Calculated properties

| compound | space group | system | method | remark | result |
|---|---|---|---|---|---|
| BaGa2P4O14 | P-1 | - | r2SCAN | - | second-order elastic constant C45 -0.2 GPa; second-order elastic constant C46 -1.0 GPa; second-order elastic constant C56 -2.3 GPa |
| IrHf4As | P4/mcc | - | r2SCAN | - | reflectivity (450 nm) 47 %; reflectivity (550 nm) 46 %; reflectivity (633 nm) 54 %; reflectivity (650 nm) 54 % |
| pyrochlore lutetium stannate | - | oxygen-site fluorine (F_O), site 48f at 0.41 0.12 0.12 | HSE06 | - | (+/-) thermodynamic transition level above the valence band edge 3.87 eV; (+/-) thermodynamic transition level below the conduction band edge 0.55 eV |
| Th5Mn2Ni2N9 | I4/mmm | - | r2SCAN+rVV10 | - | total magnetic moment per atom 0.00 μB/atom |
| Ga2PdBr8 | C2/m | - | HSE06 | - | theoretical band-gap energy 2.64 eV |
| O3-lithium cobalt oxide | - | - | r2SCAN0 | - | theoretical direct band gap 5.85 eV |
| CoMo3 | Immm | - | EAM (force field) | without LO-TO splitting | highest optical phonon frequency at Γ 269 1/cm |
| Rb3MnCl6 | P21/c | - | r2SCAN+U+rVV10 | - | atomic volume 30.3 Å³/atom |
| MgSnP2 | I-42d | - | r2SCAN | - | total magnetic moment per atom 0.00 μB/atom |
| C2N2O6S2 | C2/c | - | LDA | doubtful | hole effective mass mh* harmonically averaged over directions 6.305 m_e |
| Cu2C5NH4SBr | Pc | - | r2SCAN | signs depend on the cell's orientation | e11 0.10 C m⁻²; e12 -0.13 C m⁻²; e13 0.00 C m⁻²; e15 0.00 C m⁻²; e24 0.00 C m⁻²; e26 0.01 C m⁻² |
| Cr2AlNa3S6 | C2/m | - | r2SCAN | - | m*h,b 2.3 m_e; hole effective mass along the a axis 2.3 m_e; mh* (⊥ ab plane) 12 m_e |
| Zr3ScC | Pm-3m | - | LDA | - | atomic volume 18.7 Å³/atom |
| Ag3SrGe | I4mm | - | r2SCAN | - | resistivity × MFP, worst axis 22.2 ×10⁻¹⁶ Ω m² |
| (11-23)-oriented Mn2TlCl6 surface | P-31m | - | r2SCAN+U+rVV10 | may be polar | surface energy σ 0.30 J m-2 |
| PaNa3Ge2Se6 | C2/m | - | r2SCAN+rVV10 | - | atomic volume 24.4 Å³/atom |
| Li3TaO4 | C2/m | -3% biaxial strain in the (001) plane | PBEsol | - | strain energy per atom 13.74 meV per atom; avg. in-plane stress (+ = tension) -7.932 GPa |
| MnCe2Rb2Se6 | C2/m | - | r2SCAN+rVV10 shifted to the HSE06 gap | - | theoretical blueshift of the absorption onset from the bandgap 0.04 eV; photon energy at which the direct absorption coefficient reaches 10 μm⁻¹ 1.54 eV; α at 589 nm (direct transitions only) 8.3 per μm; ideal solar cell efficiency for a 0.5 μm thick absorber with direct absorption only 31.2 % |
| pyrochlore cadmium pyroantimonate | - | at 300 K | r2SCAN | - | lattice thermal conductivity 6.0 W/(m·K); isotopically pure κph 6.0 W/(m·K); lattice thermal conductivity at a grain size of 100 nm 3.8 W/(m·K); lattice thermal diffusivity (D_lat) 2.3 mm²/s; isochoric heat capacity per unit volume 2.57 MJ/(m³ K); anharmonic phonon linewidth as a percentage of phonon frequency (weighted by heat capacity) 1.8 |
| HfGaLuO5 | P2/m | - | r2SCAN | - | E_f -3.24 eV atom⁻¹ |
| ZnPdCa4 | P4/mmm | - | r2SCAN | - | second-order elastic constant C11 63.4 GPa; second-order elastic constant C12 14.7 GPa; second-order elastic constant C13 17.1 GPa; second-order elastic constant C33 43.3 GPa; second-order elastic constant C44 14.6 GPa; second-order elastic constant C66 16.2 GPa |
| Pb2ZrTiO6 | P4mm | - | r2SCAN | or more | maximum directional electron effective mass 50 m_e |
| AlTi2Sc | Cmcm | - | r2SCAN | - | Bader partial charge averaged over Sc sites 1.32 e; Bader partial charge averaged over Ti sites 0.25 e; Bader partial charge averaged over Al sites -1.83 e |
| rhabdophane-type lanthanum phosphate | - | at 600 K | r2SCAN | - | lattice thermal conductivity κL in the a direction 1.8 W/(m·K); lattice contribution to the b-axis thermal conductivity 1.8 W/(m·K); c-axis lattice thermal conductivity 3.1 W/(m·K) |
| dichromium nitride (Cr2N) | P-31m | Co in dilute solid solution | r2SCAN | it replaces Cr | enthalpy of solution at saturation 0.84 eV; volume change of the host lattice -0.6 Å³ per solute atom; μ_solute 1.5 μB |
| pentacopper silicide (Cu5Si) | C2/m | - | OFR2 | - | density of states within about 0.2 eV of the Fermi energy 0.291 states/eV per atom |
| lead selenide (PbSe) | Pm-3m | (2 2 1) face | r2SCAN+rVV10 | - | surface ionization energy 4.76 eV |
| cesium manganese iodide (CsMnI3) | P63/mmc | - | r2SCAN+U+rVV10 | - | Vzz(Cs) 2.27 ×10²¹ V/m²; asymmetry parameter of the electric field gradient at Cs 0.00; absolute value of eQV_zz/h at the cesium nucleus 0.188 MHz; highest Cs NQR frequency 0.040 MHz; Vzz(Mn) -0.069 ×10²¹ V/m²; asymmetry parameter of the electric field gradient at Mn 0.08 |
| Sn2FeTe2F2 | P-4m2 | - | HSE06 | - | theoretical band-gap energy 0.93 eV |
| Pnnm Pd2B(010) on Cmce Ba5Sb4(201), fit 3 | - | - | r2SCAN+rVV10 | this method failed a lab check: work of separation | ideal work of separation 1.73 J m-2 |
| non-crystalline Si0.5Al0.35Sr0.15O1.413N0.175 | - | - | r2SCAN+rVV10 | a learned potential made the glass | glass-limit thermal conductivity at room temperature from Cahill's formula 1.1 W/(m·K); Cahill minimum lattice thermal conductivity κ_min at high temperature 1.3 W/(m·K); longitudinal sound velocity 6.08 km s⁻¹; transverse sound speed cT 3.45 km s⁻¹ |
| LiB13C2 | Imma | electron transport | HSE06 + spin-orbit coupling | - | thermoelectric power at 900 K and a carrier density of 1e+18 cm⁻³ -714 uV/K; thermoelectric power at 900 K and a carrier density of 1e+19 cm⁻³ -516 uV/K; thermoelectric power at 900 K and a carrier density of 1e+20 cm⁻³ -320 uV/K; thermoelectric power at 900 K and a carrier density of 1e+21 cm⁻³ -145 uV/K |